First-principles data

formula & space group & functional & bulk modulus B$_0$ [GPa] \\
\hline
Ni$_4$AgAl$_5$ & P4/mmm, no. 123 & r2SCAN meta-GGA & 154 \\